compound	space group	theory	crystal density [g/cm³]	ΔE vs. competing phases [meV/atom]	E_coh [eV/atom]	expt.
Gd2Ge2O7	P1	r2SCAN	6.63	8	6.02	Gd2Ge2O7 (phase not stated): density = 6.7 g/cm³